Computed values

Calculations on the Ca-Y-In compound CaY3In8 [No. 160] with PET-OMAD-S (machine-learned potential) yield a volume of the conventional unit cell (hexagonal axes, 36 atoms) of 886.9 Å³.
With DFT (r2SCAN), we obtain for layered perovskite Ca3Ti2O7 a unit-cell volume (Z = 4) of 571.2 Å³ and a volume per atom of 11.90 Å³.
Calculations on NaSn2Sb2 [R-3m] with r2SCAN+rVV10 yield a unit-cell volume (hexagonal axes) of 454.8 Å³, a number of formula units Z of 3 and a volume per atom of 30.32 Å³.
Calculations on the magnesium manganese bromide Mg2MnBr6 [No. 162] with SCAN+rVV10 yield a conventional cell volume of 239.0 Å³ and a number of atoms in the cell of 9.
Calculations on Cu3Au-type NiPt3 with MACE-MPA-0 (machine-learned potential) yield a unit cell volume (Z = 1) of 58.49 Å³.
Calculations on the barium tantalum oxide BaTaO3 [No. 221] with AM05 yield a volume of the conventional unit cell (Z = 1) of 67.61 Å³.
Calculations on KNaTeBr4Cl2 [C2] with DFT-PBEsol yield a volume of the unit cell (Z = 2) of 618.1 Å³.
Calculations on BaSrZr2O6 [P4/mmm] with SevenNet-l3i5 (machine-learned potential) yield a unit-cell volume of 150.9 Å³ and a number of formula units Z of 1.
Calculations on the Pt-Ag-Au compound Pt6AgAu [No. 123] with EAM (force field) yield a unit-cell volume (Z = 1) of 122.3 Å³.
Calculations on Sc4N2Te3 [No. 62] with PET-MAD-S 1.6 (machine-learned potential) yield a volume of the conventional unit cell of 816.8 Å³ and a number of formula units Z of 4.
With EAM (force field), we obtain for the Zr-Ti-Pt compound ZrTiPt [No. 129] a unit-cell volume of 113.2 Å³, a number of formula units Z of 2 and a volume per atom of 18.86 Å³.
With DFT-PBEsol, we obtain for the lanthanum gold telluride LaAuTe2 [No. 7] a conventional cell volume of 286.8 Å³, a number of formula units Z of 2 and a volume per atom of 35.85 Å³.
With hybrid DFT (HSE06), we obtain for Li2MgCrRe2B6P12 [P31m] a unit cell volume (24 atoms) of 318.0 Å³.
Calculations on the yttrium ruthenium germanide YRuGe3 [No. 107] with hybrid DFT (HSE06) yield a cell volume V (10 atoms) of 187.6 Å³ and a volume per atom of 18.76 Å³.
Calculations on the Co-Ni compound CoNi [No. 166] with DFT-PBEsol yield a unit cell volume (hexagonal axes, 6 atoms) of 62.10 Å³.
With DFT (r2SCAN), we obtain for YWN3 [C2/m] a conventional cell volume (20 atoms) of 288.2 Å³ and a volume per atom of 14.41 Å³.
Calculations on the cesium mercury iodide Cs2HgI4 [No. 227] with r2SCAN+rVV10 yield a volume of the unit cell (56 atoms) of 3004 Å³.
Calculations on LiNbS2 [P3m1] with DFT-PBEsol yield a unit cell volume (16 atoms) of 253.1 Å³ and a volume per atom of 15.82 Å³.
Calculations on the cadmium zinc selenide CdZn3Se4 [No. 215] with DFT-PBE yield a unit cell volume (8 atoms) of 201.3 Å³.
Calculations on the lanthanum magnesium arsenide La6Mg2As7 [No. 148] with DFT (r2SCAN) yield a conventional cell volume (hexagonal axes) of 1278 Å³ and a number of formula units Z of 3.
Calculations on Ba2Mg2Zn2B3As4N3 [No. 2] with DFT (r2SCAN) yield a volume of the unit cell of 627.8 Å³ and a number of atoms in the cell of 32.
With r2SCAN+rVV10, we obtain for Na2Si4O9 [P-1] a unit cell volume (15 atoms) of 203.7 Å³.
With DFT (r2SCAN), we obtain for the Gd-Ni-Ga compound Gd3Ni6Ga2 [No. 229] a unit cell volume (44 atoms) of 700.9 Å³.
With hybrid DFT (HSE06), we obtain for the gallium aluminum nitride GaAl2N3 [No. 186] a unit cell volume (12 atoms) of 128.5 Å³.